DFT results

## Ca2S3O3 in C2
DFT-PBEsol results
unit cell volume (Z = 2): 269.7 Å³

## CaPtPdGe2 in I-4m2
DFT (r2SCAN) results
unit cell volume (10 atoms): 188.3 Å³

## Al<sub>2</sub>BAs<sub>3</sub> in Imm2
hybrid DFT (HSE06) results
unit cell volume (Z = 2): 234.6 Å³

## Cu<sub>2</sub>MgCl<sub>4</sub> in C2
PET-OMat-S+D3(BJ) (machine-learned potential) results
unit cell volume: 296.6 Å³
number of atoms in the cell: 14
volume per atom: 21.19 Å³

## Cd<sub>5</sub>HgSe<sub>4</sub>Te<sub>2</sub> in P3m1
DFT-PBEsol results
unit cell volume (12 atoms): 362.5 Å³

## Li<sub>7</sub>SbO<sub>6</sub> in R3
PET-OMat-S+D3(BJ) (machine-learned potential) results
unit cell volume (hexagonal axes, Z = 3): 381.4 Å³

## BeZnGeTe<sub>4</sub> in I-4
PET-MAD-S 1.6 (machine-learned potential) results
unit cell volume: 401.8 Å³
number of atoms in the cell: 14
volume per atom: 28.70 Å³

## Fe2Pt3Ni3 in P4mm
MACE-MPA-0 (machine-learned potential) results
unit cell volume: 105.8 Å³
number of formula units Z: 1

## Ag<sub>3</sub>Ge in Pm-3m
DFT-PBEsol results
unit cell volume (Z = 1): 67.21 Å³
volume per atom: 16.80 Å³

## HfTa2TiSi4 in Pmm2
DFT-PBEsol results
unit cell volume: 126.8 Å³
number of atoms in the cell: 8

## TiNF in P4/nmm
DFT (r2SCAN) results
unit cell volume: 70.08 Å³
number of atoms in the cell: 6

## Cs<sub>2</sub>Hg<sub>6</sub>S<sub>7</sub> in P4<sub>2</sub>nm
r²SCAN+rVV10 results
unit cell volume (30 atoms): 818.7 Å³
volume per atom: 27.29 Å³

## BaBeSi in P6<sub>3</sub>/mmc
r²SCAN+rVV10 results
unit cell volume: 144.9 Å³
number of formula units Z: 2

## Y<sub>3</sub>Ni<sub>2</sub>RuAl<sub>3</sub> in P-62m
DFT (r2SCAN) results
unit cell volume: 166.9 Å³
number of formula units Z: 1

## Y<sub>3</sub>SbBi<sub>2</sub> in P-3m1
DFT (r2SCAN) results
unit cell volume (6 atoms): 186.2 Å³

## CaWO<sub>4</sub> in P2/c
DFT-PBEsol results
unit cell volume (Z = 2): 152.2 Å³

## hexagonal close-packed Pt
CHGNet 0.3.0 (machine-learned potential) results
unit cell volume (2 atoms): 31.44 Å³

## Mg2PdIn5 in Cmcm
DFT (r2SCAN) results
unit cell volume (Z = 4): 715.8 Å³

## SrB<sub>2</sub>O<sub>4</sub> in Pbcn
DFT (r2SCAN) results
unit cell volume (28 atoms): 344.1 Å³
volume per atom: 12.29 Å³

## LaPdGa2Al4 in P4/mmm
PET-MAD-S 1.6 (machine-learned potential) results
unit cell volume (8 atoms): 150.4 Å³

## BeHCl in Cmc2<sub>1</sub>
r²SCAN+rVV10 results
unit cell volume: 170.2 Å³
number of formula units Z: 4
volume per atom: 14.18 Å³

## Ge<sub>9</sub>Sn<sub>2</sub>Si in Cm
DFT (LDA) results
unit cell volume (Z = 2): 569.4 Å³

## IrRhP<sub>2</sub>S<sub>2</sub> in P2<sub>1</sub>
hybrid DFT (HSE06) results
unit cell volume: 178.8 Å³
number of atoms in the cell: 12
volume per atom: 14.90 Å³

## SrCaRuH<sub>6</sub> in F-43m
DFT (r2SCAN) results
unit cell volume: 405.5 Å³
number of formula units Z: 4
volume per atom: 11.26 Å³